{"compound": "ZrSiO4", "space_group": "P-3m1", "method": "rigid-ion Morse (force field)", "unit cell volume (12 atoms) [Å³]": 286.5}